DFT results

Within r²SCAN+rVV10, AgAlTeS (I212121) is found to have an E_above_hull of 66 meV atom⁻¹, a cohesive energy Ec of 3.74 eV per atom, a crystal density of 4.85 g/cm³ and a heat of formation with spin-orbit effects included of -0.606 eV per atom.
Within r²SCAN+rVV10, La2CuGaSe5 (lanthanum copper gallium selenide) (Cmc21) is found to have an E_above_hull of 43 meV atom⁻¹, a cohesive energy Ec of 4.75 eV per atom and a crystal density of 6.11 g/cm³.
Within DFT-r2SCAN, Li6Pd2O7 (P-1) is found to have an E_above_hull of 46 meV atom⁻¹, a cohesive energy Ec of 4.01 eV per atom and a crystal density of 4.31 g/cm³.
KCeUS4 (potassium cerium uranium sulfide) (Imma) was studied in r²SCAN+rVV10, where its E_above_hull equals 109 meV atom⁻¹, its cohesive energy Ec equals 5.29 eV per atom, its crystal density equals 4.18 g/cm³ and its heat of formation with spin-orbit effects included equals -1.904 eV per atom.
Fe8SiO12 (P21/m) was studied in r²SCAN+U, where its E_above_hull equals 8 meV atom⁻¹ and its crystal density equals 4.98 g/cm³.
Ag2Fe2Cl7 (silver iron chloride) (P21) was studied in r²SCAN+U+rVV10, where its E_above_hull equals 63 meV atom⁻¹ and its crystal density equals 3.63 g/cm³.
C8H6AgN3 (P21/c) was studied in r²SCAN+rVV10, where its E_above_hull equals 232 meV atom⁻¹, its cohesive energy Ec equals 5.12 eV per atom and its crystal density equals 2.33 g/cm³.
LiPbBiF8 (I-4) was studied in DFT-r2SCAN, where its E_above_hull equals 23 meV atom⁻¹, its cohesive energy Ec equals 3.73 eV per atom, its crystal density equals 6.39 g/cm³ and its heat of formation with spin-orbit effects included equals -2.394 eV per atom.
Within DFT-r2SCAN, Li2LaCeS4 (lithium lanthanum cerium sulfide) (P2/m) is found to have an E_above_hull of 52 meV atom⁻¹, a cohesive energy Ec of 4.93 eV per atom and a crystal density of 3.81 g/cm³.
intermetallic Ca5Bi2 (C2/c) was studied in r²SCAN+rVV10, where its E_above_hull equals 91 meV atom⁻¹, its cohesive energy Ec equals 3.02 eV per atom, its crystal density equals 4.19 g/cm³ and its heat of formation with spin-orbit effects included equals -0.695 eV per atom.
RbBaNbS4 (rubidium barium niobium sulfide) (P21/m) was studied in r²SCAN+rVV10, where its E_above_hull equals 23 meV atom⁻¹, its cohesive energy Ec equals 4.84 eV per atom and its crystal density equals 3.43 g/cm³.
K3LiZn2H8 (potassium lithium zinc hydride) (P-3m1) was studied in DFT-r2SCAN, where its E_above_hull equals 4 meV atom⁻¹, its cohesive energy Ec equals 2.15 eV per atom and its crystal density equals 2.18 g/cm³.
Within r²SCAN+rVV10, Fr2NaDyBr6 (francium sodium dysprosium bromide) (Fm-3m) (remark: 4f levels left out) is found to have an E_above_hull of 0.0 meV atom⁻¹, a crystal density of 5.18 g/cm³ and a heat of formation with spin-orbit effects included of -2.083 eV per atom.
TlBi2GaO6 (thallium bismuth gallium oxide) (R3) was studied in DFT-r2SCAN, where its E_above_hull equals 70 meV atom⁻¹, its cohesive energy Ec equals 3.95 eV per atom, its crystal density equals 9.42 g/cm³ and its heat of formation with spin-orbit effects included equals -1.196 eV per atom.
Na2MnRh2S6 (sodium manganese rhodium sulfide) (C2/m) was studied in DFT-r2SCAN, where its E_above_hull equals 5 meV atom⁻¹, its cohesive energy Ec equals 4.00 eV per atom and its crystal density equals 3.96 g/cm³.
CaSF (I4/mmm) was studied in DFT-r2SCAN, where its E_above_hull equals 56 meV atom⁻¹, its cohesive energy Ec equals 4.86 eV per atom and its crystal density equals 2.85 g/cm³.
Within r²SCAN+U, K3Na3NiF8 (potassium sodium nickel fluoride) (R-3m) is found to have an E_above_hull of 50 meV atom⁻¹ and a crystal density of 2.84 g/cm³.
Si(NH2)2F2 (C2/m) was studied in r²SCAN+rVV10, where its E_above_hull equals 0.0 meV atom⁻¹, its cohesive energy Ec equals 4.28 eV per atom and its crystal density equals 2.44 g/cm³.
RbKGeSe2S (C2/m) was studied in r²SCAN+rVV10, where its E_above_hull equals 0.0 meV atom⁻¹, its cohesive energy Ec equals 3.44 eV per atom and its crystal density equals 3.45 g/cm³.
KCoBr2F (P21/m) was studied in r²SCAN+U+rVV10, where its E_above_hull equals 49 meV atom⁻¹ and its crystal density equals 3.95 g/cm³.
Within r²SCAN+rVV10, KTcH2Br8 (P-1) is found to have an E_above_hull of 68 meV atom⁻¹, a cohesive energy Ec of 2.62 eV per atom and a crystal density of 3.62 g/cm³.
Mn5(AsO4)3Cl (P63/m) was studied in r²SCAN+U, where its E_above_hull equals 3 meV atom⁻¹ and its crystal density equals 4.56 g/cm³.
Within DFT-r2SCAN, Lu2HgO4 (lutetium mercury oxide) (C2/m) is found to have an E_above_hull of 17 meV atom⁻¹, a cohesive energy Ec of 5.78 eV per atom, a crystal density of 10.39 g/cm³ and a heat of formation with spin-orbit effects included of -2.857 eV per atom.
NaSbBr4 (C2) was studied in r²SCAN+rVV10, where its E_above_hull equals 28 meV atom⁻¹, its cohesive energy Ec equals 2.66 eV per atom, its crystal density equals 4.06 g/cm³ and its heat of formation with spin-orbit effects included equals -1.007 eV per atom.